Task: estimate the DFT (r2SCAN) result for the (310) surface plane of beta-W-type Nb3In.
Answer: surface energy per unit area 2.0 J m-2

Task: estimate the r2SCAN+U result for HgCrNpO6 (space group C2/c).
Answer: magnetisation μ0M 0.28 T

Q: What does r2SCAN+rVV10 with HSE06 band edges give for P4/mmm NbIr(100) on C2/c ZrMo2O8(001) (remark: this method failed a lab check: a barrier's change between two metals on one substrate)?
A: The electron Schottky barrier is 0.35 eV and the hole Schottky barrier is 3.98 eV.

Q: What does r2SCAN with HSE06 band edges give for the point defect H_{i} in potassium lithium niobium oxide (KLi4NbO5) (space group #2) (remark: further charges may be stable)?
A: The emission linewidth at room temperature for hole capture by the -1 charge state is 0.88 eV.

Q: What does r2SCAN+U give for magnesium manganese oxide (MgMn4O8) (space group #44)?
A: The E above hull is 60 meV/atom and the calculated density is 4.31 g/cm³.

Q: What does hybrid DFT (HSE06) give for silver indium aluminum oxide (Ag2InAlO4) (space group #164)?
A: The calculated direct gap Eg^dir is 3.00 eV and the calculated SOC-corrected band gap is 2.04 eV.

Q: What does HSE06 + spin-orbit coupling give for hole carriers in β-BiB3O6 (space group #14)?
A: The thermopower at 900 K for a doping level of 1e+18 cm⁻³ is 710 μV/K, the thermopower at 900 K for a doping level of 1e+19 cm⁻³ is 512 μV/K, the thermopower at 900 K for a doping level of 1e+20 cm⁻³ is 314 μV/K and the thermopower at 900 K for a doping level of 1e+21 cm⁻³ is 121 μV/K.

Q: What does DFT-PBEsol give for Ti2Ir2SiGe (space group #11) (at 8 GPa)?
A: The density of states N(E) averaged over approximately EF ± 0.4 eV is 0.636 states/eV per atom.

Task: estimate the r2SCAN+rVV10, for its lowest face result for rubidium copper selenide (Rb3CuSe2) (space group #167).
Answer: surface formation energy per unit area 0.27 J m-2 and E_vac − E_VBM for this surface 2.70 eV

Task: estimate the hybrid DFT (HSE06) result for SrAlInSnO6 (space group R3) (-2% biaxial strain in the (11-20) plane).
Answer: calculated electronic band gap 4.6 eV

Task: estimate the r2SCAN+rVV10 result for aluminum niobium telluride (AlNb4Te8) (space group #160).
Answer: magnetisation μ0M 0.033 T

Task: estimate the DFT (r2SCAN) result for manganese boride (Mn3B4) (space group #71) (at 300 K).
Answer: percentage ratio of third-order to harmonic forces under classical thermal sampling 14, four-phonon percentage of the total scattering rate of heat-carrying phonons 3 and percentage of κ_lat carried by phonon coherences 0.00

Task: estimate the DFT (r2SCAN) result for Ti3Co2Pd intermetallic (space group #123).
Answer: maximum integrated spin magnetization within an atomic sphere 1.39 μB

Q: What does DFT (r2SCAN) give for lanthanum copper aluminum silicide (La2Cu4AlSi3) (space group #115)?
A: The DOS at the Fermi level is 0.35 per eV per atom.

Q: What does DFT (r2SCAN) give for the point defect Co_{Ta} in amorphous tantalum-oxygen (28.6 at.% Ta and 71.4 at.% O) (mean over sites, Fermi level at the valence band's top, against fcc Co and bcc Ta) (remark: the same calculation in HSE06 failed its lab check; a learned potential made the glass)?
A: The defect formation energy (q = 0) is 9.26 eV, the defect formation energy (q = -1) is 10.08 eV, the defect formation energy (q = -2) is 11.33 eV, the defect formation energy (q = -3) is 13.52 eV and the defect formation energy (q = -4) is 17.53 eV.

Task: estimate the r2SCAN with HSE06 band edges result for the point defect V_{Ba} in BaGa(BO3)F2 (space group #176) (in the growth that favours it most).
Answer: formation energy in the +1 charge state with the Fermi level at the valence band maximum 4.78 eV, formation energy in the -1 charge state with the Fermi level at the valence band maximum 6.25 eV and formation energy in the -2 charge state with the Fermi level at the valence band maximum 8.31 eV

Task: estimate the DFT (r2SCAN) result for LiSbF4 (space group #198) (remark: without LO-TO splitting).
Answer: ω_max(Γ) 586 cm⁻¹

Task: estimate the r2SCAN+rVV10 result for the (001) surface of I-Cu2WS4 (space group I-42m) (ending in 2 S over Cu2W).
Answer: Δz of surface S (positive away from the slab center) 0.02 Å

Q: What does PET-OMat-S (machine-learned potential) give for Ti4IrAg intermetallic (space group #123)?
A: The lowest optical-branch frequency at the BZ center (negative for an imaginary mode) is 81.98 cm⁻¹.

Task: estimate the DFT (r2SCAN) result for NbRuAu (space group Cmcm).
Answer: product of resistivity and electron mean free path along the least favourable axis 49.6 ×10⁻¹⁶ Ω m²

Q: What does DFT-PBEsol give for BaCdAu2Zn intermetallic (space group #22) (remark: doubtful: it relaxed to a cell whose proportions differ from the given one's by over 8%)?
A: The lowest optical-branch frequency at the BZ center (negative for an imaginary mode) is 48.70 cm⁻¹.

Q: What does DFT (r2SCAN) give for Sr2CaZn3Sn4 (space group P-4m2)?
A: The real permittivity ε′ at 633 nm is -0.25 and the imaginary relative permittivity (2nk) at 633 nm is 23.

Task: estimate the DFT (r2SCAN) result for YAuAl intermetallic (space group #62).
Answer: root-mean-square displacement of aluminum atoms along a at 298 K 0.103 Å, r.m.s. amplitude of vibration of aluminum parallel to the b axis at 298 K 0.082 Å and rms displacement of Al along c at 298 K 0.082 Å

Task: estimate the PET-OMat-S (machine-learned potential) result for Pt2Ni3AgAl6 intermetallic (space group #38).
Answer: average volume per atom 14 Å³ per atom

Q: What does MS0 give for TiRuRhAl intermetallic (space group #216) (-1.2% biaxial strain in the (110) plane)?
A: The calculated electronic band gap is 0.2 eV.

Q: What does r2SCAN+rVV10 give for francisite-type BiCu3O2(SeO3)2I?
A: The nearest-neighbour bond length d(Se–O) is 1.69 Å, the nearest-neighbour bond length d(Cu–O) is 1.94 Å, the nearest-neighbour bond length d(Bi–O) is 2.27 Å and the nearest-neighbour bond length d(Cu–I) is 3.14 Å.

Q: What does DFT (r2SCAN) give for cesium rubidium neptunium oxide (CsRbNpO4) (space group #107)?
A: The ΔEf is -2.7 eV per atom.

Q: What does DFT (r2SCAN) give for LaNbMnGe2 (space group I-4m2)?
A: The magnitude of the Nb quadrupole coupling constant is 19.4 MHz, the highest ν_NQR(Nb) is 3.23 MHz, the zz component of the Mn electric-field-gradient tensor in its principal axis system is 2.98 ×10²¹ V/m², the asymmetry parameter η of the Mn EFG tensor is 0.00, the magnitude of the Mn quadrupole coupling constant is 23.8 MHz and the highest ν_NQR(Mn) is 7.13 MHz.

Task: estimate the r2SCAN+rVV10 result for C17H18N2O2 (space group #2).
Answer: energy separation between the two highest valence bands 0.04 eV

Q: What does DFT (r2SCAN) give for Ca2Pt3InGe4 (space group P-4m2)?
A: The zz component of the Ca electric-field-gradient tensor in its principal axis system is 1.31 ×10²¹ V/m², the asymmetry parameter η of the Ca EFG tensor is 0.28, the magnitude of the Ca quadrupole coupling constant is 1.29 MHz, the highest ν_NQR(Ca) is 0.275 MHz, the zz component of the In electric-field-gradient tensor in its principal axis system is -5.97 ×10²¹ V/m² and the asymmetry parameter η of the In EFG tensor is 0.00.

Task: estimate the hybrid DFT (HSE06) result for francium uranium bromide (FrUBr6) (space group #166).
Answer: maximum magnitude of the atomic-sphere moment μ(U) 1.16 μB

Task: estimate the DFT (r2SCAN) result for platinum indium boride (Pt6In5B2) (space group #189) (remark: metallic, and in good metals electrons carry most of the heat).
Answer: B/G ratio 2.57, longitudinal sound velocity vL 4.14 km/s, shear sound velocity 2.10 km/s, mean sound velocity vm 2.35 km/s, Debye temperature (ΘD) 271 K and minimal lattice thermal conductivity (k_min) 0.69 W/(m K)